Simulation summary

| compound | symmetry | theory | result |
|---|---|---|---|
| Ta2NbO6 | P42/mnm | DFT-r2SCAN | E_hull 67 meV/atom; energy of cohesion 7.21 eV/atom; density 8.58 g/cm³; formation energy E_f calculated with spin–orbit coupling (SOC) -2.830 eV/atom |
| K2Cu3As4O12 | C2/m | DFT-r2SCAN | E_hull 0.0 meV/atom; energy of cohesion 4.16 eV/atom; density 4.28 g/cm³ |
| MnC4N6 | Pnnm | DFT-r2SCAN | E_hull 301 meV/atom; energy of cohesion 5.49 eV/atom; density 1.82 g/cm³ |
| In3UCl7 | Cm | r2SCAN+U | E_hull 61 meV/atom; density 3.91 g/cm³ |
| PbMgGe2Cl8 | P-1 | r2SCAN+rVV10 | E_hull 65 meV/atom; energy of cohesion 3.30 eV/atom; density 3.44 g/cm³; formation energy E_f calculated with spin–orbit coupling (SOC) -1.312 eV/atom |
| Na2PuGeS4 | P2/m | DFT-r2SCAN | E_hull 101 meV/atom; energy of cohesion 3.93 eV/atom; density 4.58 g/cm³; formation energy E_f calculated with spin–orbit coupling (SOC) -1.301 eV/atom |
| C6H16Cl4N4Pt | P21/c | r2SCAN+rVV10 | E_hull 189 meV/atom; energy of cohesion 4.04 eV/atom; density 2.41 g/cm³; formation energy E_f calculated with spin–orbit coupling (SOC) -0.360 eV/atom |
| Ac3Be2CrO8 | P-3m1 | r2SCAN+U | E_hull 47 meV/atom; density 8.39 g/cm³; formation energy E_f calculated with spin–orbit coupling (SOC) -3.279 eV/atom |